Simulation summary

mBEEF run on tetragonal CoCuNiTi(110) surface [P4mm], 4.2 Å film (remark: doubtful) finished: net magnetic moment μ = 0.25 μ_B/atom
DFT-r2SCAN run on tetragonal B2Fe5Nb2Ta [P4/mbm] finished: net magnetic moment μ = 0.04 μ_B/atom
r2SCAN+rVV10 run on triclinic AgBiCu [P-1] finished: net magnetic moment μ = 0.00 μ_B/atom
DFT-r2SCAN run on rhombohedral GaInMgO4 [R3m] finished: net magnetic moment μ = 0.00 μ_B/atom
DFT (LDA) run on tetragonal FeO4Sb [I4_1md] finished: net magnetic moment μ = 0.00 μ_B/atom
DFT-r2SCAN run on monoclinic LuO9Ru3 [P2_1/m] finished: net magnetic moment μ = 0.00 μ_B/atom
DFT-r2SCAN run on cubic Lu2N7Sc6 [Fm-3m] finished: net magnetic moment μ = 0.00 μ_B/atom
r2SCAN+rVV10 run on tetragonal Al2MnTe4 [I-4] finished: net magnetic moment μ = 0.00 μ_B/atom
DFT-r2SCAN run on zinc blende CoN finished: net magnetic moment μ = 0.34 μ_B/atom
DFT-r2SCAN run on rhombohedral F6NbSr [R-3m] finished: net magnetic moment μ = 0.12 μ_B/atom
r2SCAN+rVV10 run on monoclinic Ag2Cs2Cu2TaTe8V [P2] finished: net magnetic moment μ = 0.00 μ_B/atom
DFT-r2SCAN run on tetragonal Hf3Rh4V [I4/mmm] finished: net magnetic moment μ = 0.42 μ_B/atom
r2SCAN+U run on Li11FeCr2Ti4O18 [C2/m] finished: net magnetic moment μ = 0.00 μ_B/atom
DFT (LDA) run on Sc3CoIn2 [P4/mmm] finished: net magnetic moment μ = 0.03 μ_B/atom
DFT-r2SCAN run on tetragonal Co2IrSc5 [I4/mcm] finished: net magnetic moment μ = 0.00 μ_B/atom
DFT-PBEsol run on hexagonal Mn6OsTc [P-6m2] finished: net magnetic moment μ = 0.00 μ_B/atom
r2SCAN+U+rVV10 run on Mn5VCl12 [C2/m] finished: net magnetic moment μ = 0.44 μ_B/atom
r2SCAN+rVV10 run on Th7Te12 [P-6] finished: net magnetic moment μ = 0.01 μ_B/atom
PBEsol+SOC run on tetragonal K3MnO4 [I-42m] finished: net magnetic moment μ = 0.25 μ_B/atom
TASK run on cubic B7BrMn3O13, spins up-up-down finished: net magnetic moment μ = 0.21 μ_B/atom
r2SCAN+rVV10 run on orthorhombic CeGdS2Se4 [Amm2] finished: net magnetic moment μ = 0.95 μ_B/atom
DFT-r2SCAN run on orthorhombic CrTa2 [Cmcm] finished: net magnetic moment μ = 0.00 μ_B/atom
DFT-r2SCAN run on C40 Ge2Nb finished: net magnetic moment μ = 0.00 μ_B/atom
DFT-HSE06 run on orthorhombic Cu3O6V [Cmc2_1] finished: net magnetic moment μ = 0.20 μ_B/atom